DFT results

| Formula | Symmetry | System | Method | Remark | Result | measured |
|---|---|---|---|---|---|---|
| Sc4Bi3Te | Cmmm | - | DFT (r2SCAN) | - | phonon cutoff energy 28 meV | - |
| Rb2NaLuCl6 | Fm-3m | - | r2SCAN+rVV10 shifted to the HSE06 gap | - | long-wavelength refractive index 1.66; high-frequency relative permittivity 2.77; refractive index at 589 nm 1.68; Abbe number (ν$_d$) 44; energy at which direct absorption first reaches 1 per micrometre 6.77 eV; theoretical absorption onset energy minus bandgap 0.20 eV | - |
| monoclinic La$_2$ScAlO$_6$ | P2$_1$/c | Ca on the Sc site (Ca$_{\mathrm{Sc}}$), 1 of 4 replaced | DFT (PBEsol) | doubtful | total magnetic moment per cell 0.303 μ_B; largest local spin magnetic moment μ$_{spin}$ 0.027 μ_B | - |
| paramontroseite VO2 | Pnma | - | r2SCAN+U and HSE06 | - | ε(0) 42.9 | VO2 (monoclinic, P21/c): static permittivity 30 (low-temperature insulating phase, approximate) |